Within r2SCAN+U+rVV10, CrIn₃Na₃Br₈ (C2/m) is found to have a volume of 31.1 Å³ per atom.